DFT results

Compound; Symmetry; Method; Result
Ba1 Fe2 O6 Ti1; R-3c, rhombohedral; PBE+U; cell volume V (hexagonal axes, Z = 6) 885.6 Å³
La5 Rh2 Sc1 Zn4; I4mm, tetragonal; HISS+SOC; "cell volume V 587.3 Å³; number of formula units Z 2"